Computed values

## LiN5Ti4 (#87)
r²SCAN results
direction-averaged CLTE at room temperature (full QHA with r2SCAN): 9.6 10⁻⁶/K
fraction of the positive contribution to thermal expansion canceled by modes with negative Grüneisen parameters at room temperature (r2SCAN): 0.00 %

## Li11NaP4 (#156)
r²SCAN+rVV10 results
direction-averaged CLTE at room temperature (full QHA with r2SCAN): 27.1 10⁻⁶/K
fraction of the positive contribution to thermal expansion canceled by modes with negative Grüneisen parameters at room temperature (r2SCAN): 0.00 %
tensile modulus × squared mean CLTE (300 K, r2SCAN with dispersion correction): 46.7 J/(m³ K²)